First-principles data

When MnI<sub>2</sub>Cl<sub>8</sub> in P4<sub>2</sub>/n is calculated with r²SCAN+U+rVV10, the theoretical density is 2.95 g/cm^3 and the energy above the lowest-energy combination of other phases is 88 meV per atom.